r2SCAN+rVV10 gives a self-trapped hole in Ba3Al3As5 [R-3c] an energy gain of the trapped state over the delocalized state of 0.04 eV, an energy level above the valence band maximum of 0.38 eV and a lattice distortion energy of 0.34 eV.
r2SCAN+rVV10 gives a self-trapped hole (STH) in monoclinic C15H12Br2N2O3 [Cc, no. 9] an energy gain of the trapped state over the delocalized state of 0.18 eV, an energy level above the valence band maximum of 0.48 eV and a lattice distortion energy of 0.30 eV.
r²SCAN predicts that electron self-trapping in M-LiO8Ta3 has an energy gain of the trapped state over the delocalized state of 0.16 eV, a level depth from the CBM (E_CBM − E) of 0.79 eV and a lattice distortion energy of 0.63 eV.
r2SCAN+rVV10 predicts that electron self-trapping in triclinic AsIn3Se6 [P-1, no. 2] (remark: no self-trapped carrier was found) has an energy gain of the trapped state over the delocalized state of 0.00 eV.
r2SCAN+rVV10 gives a self-trapped hole in BaSc2Te4 [Pnma] (remark: no self-trapped carrier was found) an energy gain of the trapped state over the delocalized state of 0.00 eV.
r2SCAN+rVV10 gives electron self-trapping in monoclinic GePdS3 [C2/m, no. 12] (remark: no self-trapped carrier was found) an energy gain of the trapped state over the delocalized state of 0.00 eV.
r2SCAN+rVV10 predicts that a self-trapped electron in SrIn2P2 [P63/mmc] (remark: no self-trapped carrier was found) has an energy gain of the trapped state over the delocalized state of 0.00 eV.
r²SCAN predicts that a self-trapped hole (STH) in hexagonal Ba3C3IrN3 [P63/m, no. 176] (remark: no self-trapped carrier was found) has an energy gain of the trapped state over the delocalized state of 0.00 eV.
r²SCAN predicts that electron self-trapping in triclinic O6Sb2W [P-1, no. 2] (remark: no self-trapped carrier was found) has an energy gain of the trapped state over the delocalized state of 0.00 eV.
r²SCAN predicts that electron self-trapping in monoclinic F7SnY [P21/c, no. 14] has an energy gain of the trapped state over the delocalized state of 1.49 eV, a level depth from the CBM (E_CBM − E) of 3.63 eV, a lattice distortion energy of 2.14 eV and an activation energy for hopping of 0.79 eV.
r²SCAN predicts that a self-trapped hole (STH) in tetragonal As2Zn [P43212, no. 96] (remark: no self-trapped carrier was found) has an energy gain of the trapped state over the delocalized state of 0.00 eV.
r²SCAN predicts that a self-trapped hole (STH) in orthorhombic Ag2O3 [Fdd2, no. 43] (remark: no self-trapped carrier was found) has an energy gain of the trapped state over the delocalized state of 0.00 eV.
r²SCAN predicts that a self-trapped hole (STH) in columbite O2Ti has an energy gain of the trapped state over the delocalized state of 0.31 eV, an energy level above the valence band maximum of 1.20 eV, a lattice distortion energy of 0.89 eV and an activation energy for hopping of 0.15 eV.
r2SCAN+rVV10 gives a self-trapped hole (STH) in orthorhombic As2Se3 [Pnma, no. 62] (remark: The perfect crystal gains by a distortion that a defect or a carrier set off in another calculation, so it is probably unstable at 0 K, and these numbers are for the undistorted form; no self-trapped carrier was found) an energy gain of the trapped state over the delocalized state of 0.00 eV.
r²SCAN predicts that electron self-trapping in monoclinic ordered Mg0.25Zn0.75O [Cm, no. 8] (remark: no self-trapped carrier was found) has an energy gain of the trapped state over the delocalized state of 0.00 eV.
r2SCAN+rVV10 predicts that electron self-trapping in monoclinic Ag3S2SbSe2 [C2, no. 5] (remark: no self-trapped carrier was found) has an energy gain of the trapped state over the delocalized state of 0.00 eV.
r2SCAN+rVV10 gives a self-trapped hole (STH) in cubic ordered Mg0.25Hg0.75Te [P-43m, no. 215] (remark: no self-trapped carrier was found) an energy gain of the trapped state over the delocalized state of 0.00 eV.
r²SCAN gives electron self-trapping in tetragonal PdSe [P42/mbc, no. 135] (remark: no self-trapped carrier was found) an energy gain of the trapped state over the delocalized state of 0.00 eV.
r2SCAN+rVV10 gives a self-trapped hole in C2H8NNaO6P2 [P-1] an energy gain of the trapped state over the delocalized state of 1.06 eV, an energy level above the valence band maximum of 2.76 eV and a lattice distortion energy of 1.70 eV.
r²SCAN predicts that a self-trapped electron in SrCa4P8 [C2/m] (remark: no self-trapped carrier was found) has an energy gain of the trapped state over the delocalized state of 0.00 eV.
r²SCAN predicts that electron self-trapping in tetragonal InPS4 [I-4, no. 82] has an energy gain of the trapped state over the delocalized state of 0.51 eV, a level depth from the CBM (E_CBM − E) of 1.34 eV, a lattice distortion energy of 0.83 eV and an activation energy for hopping of 0.35 eV.
r²SCAN gives a self-trapped hole (STH) in tetragonal ErO4P an energy gain of the trapped state over the delocalized state of 0.52 eV, an energy level above the valence band maximum of 1.64 eV and a lattice distortion energy of 1.12 eV.
r²SCAN predicts that a self-trapped hole (STH) in orthorhombic CoGeTe [Pbca, no. 61] (remark: no self-trapped carrier was found) has an energy gain of the trapped state over the delocalized state of 0.00 eV.